Cu2CoF8 in P-1 | r2SCAN+U+rVV10 shifted to the HSE06 gap | refractive index at 589 nm (at 28° from b) 1.39 | refractive index at 589 nm (at 42° from a) 2.03 | refractive index at 589 nm (at 38° from c) 2.24
Ag2SbTe3 in No. 71 | r2SCAN+rVV10 | unscreened plasma energy of free electrons 4.67 eV | least unscreened plasma energy over polarisations 3.93 eV | sunlight absorbed by an opaque piece 38 % | daylight through a 10 nm film 17 % | mean interband ε2 from 800 to 2500 nm 29
ThGa2 in P6/mmm | DFT (r2SCAN) | elastic constant (C11) 195 GPa | elastic constant (C12) 58.3 GPa | elastic constant (C13) 67.2 GPa | elastic constant (C33) 141 GPa | elastic constant (C44) 83.3 GPa
V2KCsCl8 in No. 148 | r2SCAN+U+rVV10 | energy above hull 86 meV/atom | density 2.53 g/cm³